DFT results

compound, symmetry, method, result
tetragonal HfAg₂Tl₂Te₄, P4₂/mcm, r²SCAN+rVV10, net magnetisation per formula unit 0.00 μB
AlB2-type Al₂Th, -, GGA-PBE, total spin moment 0.00 μB per formula unit